DFT results

## nickel germanide (NiGe) in P6_3/mmc
PET-OMat-S (machine-learned potential) results
E − E(P213): -99.58 meV per atom